Calculated properties

[r2SCAN with HSE06 band edges] SrCu2GeS4 (P3221), interstitial H: (+/0) CTL above the VBM = 0.85 eV, donor ionization energy (+/0) = 1.53 eV, acceptor ionization energy (0/−) = 0.86 eV, (0/−) CTL below the CBM = 1.52 eV
[a learned potential] amorphous Si84Al11Ti5 oxide: density (d) = 2.259 g cm⁻³, number of atoms per unit volume = 66.692 atoms/nm³, average coordination number of the cations = 4.026
[r2SCAN] La₂Ni₄Zn₅ (Fmmm, orthorhombic): density of states at the Fermi energy = 0.51 per eV per atom
[PET-OMat-S (machine-learned potential)] Ni₂CuGa (P4/mmm, tetragonal): compression modulus = 166 GPa
[r2SCAN+rVV10] GaAlSb2 (I-42d), Al and Ga on each other's sites, charge: 0: swap energy ΔE_swap for two nearby atoms = -0.01 eV
[r2SCAN] Ag₆AuSn (Pmm2, orthorhombic): second-order elastic constant C44 = 23.5 GPa, second-order elastic constant C55 = 21.8 GPa, second-order elastic constant C66 = 21.8 GPa
[r2SCAN] orthorhombic perovskite MgTiO₃ (Pnma, orthorhombic): average partial charge on magnesium by Bader partitioning = 1.77 e, average partial charge on titanium by Bader partitioning = 2.35 e, average partial charge on oxygen by Bader partitioning = -1.37 e
[r2SCAN] MgGeP2 (I-42d): hole polaron coupling constant α = 0.27, electron Fröhlich coupling constant = 0.26
[r2SCAN] Ag₂CdGeSe₄ (I-4, tetragonal): calculated energy gap = 0.58 eV
[r2SCAN with HSE06 band edges] Sn/GaSb(110) (remark: this method failed a lab check: a barrier's change between two contacts on one III–V crystal; this method failed a lab check: a barrier's change between two nitrides or other such compounds on Si or Ge): electron barrier height = 0.40 eV, hole barrier height = 0.14 eV
[r2SCAN+rVV10] TiSnTe₂ (R-3m, rhombohedral): average volume per atom = 28.6 A^3/atom
[r2SCAN] HfZrO₄ (Pc, monoclinic), complex formed by a tantalum-for-hafnium substitution and a scandium-for-hafnium substitution, alloy in an ordered configuration: binding energy (positive if bound) for (Sc(Hf)-Ta(Hf))• formed from Sc(Hf)× + Ta(Hf)• = 0.08 eV, binding energy (positive if bound) for (Sc(Hf)-Ta(Hf))× formed from Sc(Hf)′ + Ta(Hf)• = 0.20 eV, binding energy (positive if bound) for (Sc(Hf)-Ta(Hf))′ formed from Sc(Hf)′ + Ta(Hf)× = 0.04 eV
[r2SCAN+rVV10] tetragonal AlGaAs₂(001) [zincblende (100)]/cubic GaP(100), fit 2: minimum distance across the interface = 2.35 Å
[HSE06] Ba₂CuN₂ (I4/mmm, tetragonal): largest sphere-integrated N moment magnitude = 0.33 μ_B, largest sphere-integrated Cu moment magnitude = 0.22 μ_B
[EAM (force field)] MgZrPtAg (F-43m): compression modulus = 146 GPa
[MACE-MPA-0 (machine-learned potential)] Sc2In2TeSe3 (R3m): arithmetic mean of the Voigt and Reuss shear moduli = 17.00 GPa, Young's modulus (Voigt–Reuss–Hill average) = 42.98 GPa, elastic stiffness c11 = 62.69 GPa, elastic stiffness c12 = 16.99 GPa, elastic stiffness c13 = 15.70 GPa, elastic stiffness c33 = 52.40 GPa
[r2SCAN] Ni₁₂Al₄C (P4/mmm, tetragonal): zz component of the C electric-field-gradient tensor in its principal axis system = 0.44 ×10²¹ V/m², asymmetry parameter η of the C EFG tensor = 0.00
[r2SCAN] Pt₂Cu₃Ga (C2/c, monoclinic): zz component of the Ga electric-field-gradient tensor in its principal axis system = 7.79 ×10²¹ V/m², asymmetry parameter η of the Ga EFG tensor = 0.07, abs(C_Q) for Ga = 32.2 MHz, frequency of the uppermost Ga NQR line = 16.1 MHz
[r2SCAN+rVV10] Ho(C₂O₄)F·4H₂O (C2/c, monoclinic) (remark: 4f levels left out): ΔE_hull = 43 meV per atom, crystal density = 2.76 g cm⁻³
[r2SCAN] Sr₄Ti₃Nb₂O₁₅ (R-3m, rhombohedral): calculated E_g^dir = 2.20 eV
[r2SCAN+rVV10 with HSE06 band edges] trigonal SrMg₂As₂(0001)/trigonal La₂O₃(0001) heterostructure: hole barrier from SrMg₂As₂ into La₂O₃ = 2.53 eV, electron barrier from La₂O₃ into SrMg₂As₂ = -0.885 eV
[r2SCAN] Pt₃Sn₂Sb (Cmcm, orthorhombic): color coordinate L* = 81, colour parameter a* = -1, b* value = 0.00, chroma in the CIE L*a*b* colour space = 1
[HSE06] Na₃Nb₃MoO₁₂ (R-3, rhombohedral): calculated E_g^dir = 4.83 eV
[r2SCAN] Ti₃Nb₂Ga₂ (R-3m, rhombohedral): mean Ti Bader volume = 12.0 Å^3, mean Nb Bader volume = 19.6 Å^3, mean Ga Bader volume = 20.6 Å^3